We ran MACE-MPA-0 (machine-learned potential) on rhombohedral NbTa<sub>3</sub>C<sub>4</sub> [R-3m] and found that its bulk modulus B<sub>0</sub> is 370 GPa. We ran HSE06 with spin-orbit coupling where it matters, over all directions on orthorhombic AlGaN<sub>2</sub> [Pna2<sub>1</sub>] and found that its conduction-band effective mass is 0.28 mₑ.